DFT results

Q: What does DFT-PBEsol give for rhombohedral Sc4Pt3 [R-3m]?
A: The lowest zone-centre optic mode frequency (negative when imaginary) is 71.95 cm^-1, the phonon-limited basal-plane resistivity at room temperature is 35.42 micro-ohm cm, the phonon resistivity ρ_ph parallel to c at room temperature is 38.78 micro-ohm cm, the dimensionless electron–phonon coupling λ_el-ph is 0.346 and the electronic MFP λ_e (T = 300 K) is 6.021 nm.

Q: What does DFT-PBEsol give for HfZrO4 [I41/a] (biaxially strained by -0.5% in the (001) plane)?
A: The lowest zone-centre optic mode frequency (negative when imaginary) is 88.70 cm^-1, the mean clamped-ion dielectric constant is 5.361, the long-wavelength refractive index n_∞ averaged over polarisation directions is 2.315 and the refractive index difference n_e − n_o is -0.104.

Q: What does DFT (r2SCAN) give for monoclinic Ca2Rh3As2 [C2/m]?
A: The real relative permittivity (n² − k²) at 633 nm is -0.60 and the ε_2 at 633 nm is 14.

Task: estimate the r2SCAN+rVV10 shifted to the HSE06 gap result for C8H7IO [Cc].
Answer: refractive index at 589 nm for light polarized along b 1.64, index of refraction at 589 nm for light polarized 21° from the c-axis 1.87 and refractive index n at 16° from [100] (λ = 589 nm) 2.25

Task: estimate the r2SCAN+rVV10 result for triclinic CsCuSb2Cl8 [P-1].
Answer: cell volume per atom 29.6 Å³ per atom

Task: estimate the DFT (r2SCAN) result for tetragonal V5Cr [P4/mmm].
Answer: mean density of states in a window of roughly ±0.2 eV centred on E_F 1.466 states/eV per atom

Q: What does the RPA on formation and cohesion (on r2SCAN's orbitals) give for rhombohedral TiMo2Be9 [R-3m]?
A: The E_coh (RPA) is 4.11 eV per atom.

Task: estimate the PBE+D3 result for rhombohedral VCl3 [R-3].
Answer: net magnetization 0.50 μB/atom

Task: estimate the DFT (r2SCAN) result for Y6As3PS2 [C2/m].
Answer: ρλ product along the least favorable axis 23.6 ×10⁻¹⁶ Ω m²

Q: What does DFT (r2SCAN) give for PuGa4 [Imma]?
A: The ⟨V_Bader⟩(Pu) is 21.4 Å³ and the ⟨V_Bader⟩(Ga) is 18.2 Å³.

Q: What does DFT (r2SCAN) give for the (201) facet of tetragonal Ca2GeB2O7 [P-421m] (terminated by O over O, O and B)?
A: The occupied surface-state level above the bulk VBM is 0.19 eV, the unoccupied surface-state depth (E_c − E_ss) is 0.16 eV and the mean in-plane tensile surface stress is 1.0 N/m.

Q: What does r2SCAN+rVV10 give for monoclinic C11H14N2O2 [C2/c]?
A: The nearest-neighbour C–H distance is 1.09 Å, the nearest-neighbour C–N distance is 1.16 Å, the nearest-neighbour C–O distance is 1.21 Å and the nearest-neighbour C–C distance is 1.45 Å.

Q: What does DFT (r2SCAN) give for tetragonal Sr2Ag2TeSF2 [P4mm]?
A: The Fröhlich polaron constant α of conduction electrons is 1.73, the polaronic binding energy of a conduction electron is 47 meV, the electron effective mass including polaronic renormalisation is 0.46 mₑ and the average longitudinal optical (LO) phonon energy is 27 meV.

Q: What does DFT (r2SCAN) give for tetragonal Cu2AuPS4 [I-42m]?
A: The position of the strongest infrared absorption band is 451 cm^-1, the band strength A of the most intense IR absorption is 1404 km/mol, the total intensity of the IR-active modes is 2220 km/mol and the highest polar longitudinal optical phonon frequency is 485 cm^-1.

Task: estimate the hybrid DFT (HSE06) result for orthorhombic CsMgAuS2 [Cmme].
Answer: calculated direct gap E_g^dir 2.90 eV, bandgap calculated with spin–orbit coupling (SOC) 2.71 eV and calculated SOC-corrected minimum direct gap 2.71 eV

Task: estimate the r2SCAN+D3(BJ) result for monoclinic Ta2Te8ICl [C2].
Answer: hole eff. mass (directional harmonic avg.) 0.611 mₑ

Q: What does r2SCAN+rVV10 give for tetragonal Sr2Rh3PtBi4 [P-4m2]?
A: The ε_2^inter(0.5 eV) is 49, the ε_2^inter(0.75 eV) is 46, the ε_2^inter(1 eV) is 30, the ε_2^inter(1.25 eV) is 25, the ε_2^inter(1.5 eV) is 13 and the ε_2^inter(2 eV) is 10.

Task: estimate the HSE06 with spin–orbit coupling result for mobile electrons in perovskite KZnF3.
Answer: thermoelectric power at 600 K and a carrier density of 1e+18 cm⁻³ -483 uV/K, thermoelectric power at 600 K and a carrier density of 1e+19 cm⁻³ -288 uV/K and thermoelectric power at 600 K and a carrier density of 1e+20 cm⁻³ -116 uV/K

Q: What does DFT (r2SCAN) give for orthorhombic HfTi2Ir5 [Amm2]?
A: The incompressibility is 266 GPa.

Task: estimate the r2SCAN+rVV10 result for the ZrSiTe/single-layer PtSe2 contact.
Answer: rigid work of separation 0.284 J m-2, interlayer distance 3.45 Å, work function Φ of the contact 4.90 eV and shift of the vacuum level caused by the 2D overlayer 0.171 eV

Q: What does r2SCAN+rVV10 give for orthorhombic C6H5F3N2OS [Pnma]?
A: The average Bader charge of C is 0.81 e, the average Bader charge of H is 0.19 e, the average Bader charge of O is -1.24 e, the average Bader charge of N is -1.30 e, the average Bader charge of S is 0.07 e and the average Bader charge of F is -0.67 e.

Task: estimate the HSE06 with spin–orbit coupling result for holes in Cu2GaAlTe4 [I-4].
Answer: maximum PF/τ at 600 K with a Seebeck coefficient of at least 100 μV/K in magnitude 17 ×10¹⁰ W/(m K² s)

Task: estimate the DD-r2SCANH with spin-orbit coupling result for orthorhombic Tl2LaBr5 [Pnma].
Answer: E_g^dir − E_g (DD-r2SCANH) 0.00 eV

Task: estimate the DFT (r2SCAN) result for hexagonal Ba2Au6Sn3 [P-62m] (remark: elastically unstable).
Answer: density 10.3 g/cc